At the PET-MAD-S 1.6 (machine-learned potential) level, defect chalcopyrite cadmium thiogallate shows a cell volume (14 atoms) of 319.7 Å³.

According to PET-OMat-S (machine-learned potential), Ga2Al4N5P [P3m1] has a cell volume (Z = 1) of 147.3 Å³.

At the GGA-PBEsol level, LaPdP [P63/mmc] shows a cell volume of 122.4 Å³, a number of formula units Z of 2 and a volume per atom of 20.40 Å³.

At the SevenNet-0 (machine-learned potential) level, theta-Al2Cu [I4/mcm] shows a cell volume of 177.3 Å³, a number of formula units Z of 4 and a volume per atom of 14.78 Å³.

At the revPBE level, dolomite CaMg(CO3)2 [R-3] shows a cell volume (hexagonal axes, 30 atoms) of 342.9 Å³.

According to HSE03, Mg2LaCu2 [I4/mmm, no. 139] has a cell volume of 216.2 Å³ and a number of atoms in the cell of 10.

At the optB88-vdW level, Pd2Tl3 [P-3m1] shows a cell volume (Z = 1) of 117.6 Å³.

According to r²SCAN, La6RhCo2 [P-31m] has a cell volume (Z = 1) of 294.6 Å³ and a volume per atom of 32.73 Å³.